crystal	symmetry	functional	result
AuAlTe$_{2}$	I-42d, #122	r2SCAN+rVV10	G 20 GPa; E 54 GPa
Bi$_{3}$ZrNbO$_{9}$	P2$_{1}$, #4	DFT-r2SCAN	46 component of the elastic stiffness tensor in Voigt notation -1.8 GPa
WMoSiGe$_{3}$	Amm2, #38	PET-OMAD-S (machine-learned potential)	minimum optical phonon frequency ω$_{min}$ at the Γ point (imaginary modes negative) 149.1 cm-1
cubic Ar (111)/trigonal GaPO$_{4}$ (0001) stack	-	r2SCAN+rVV10	work of separation 0.160 J/m²; shortest film–substrate distance 2.82 Å; interface dipole potential -0.360 eV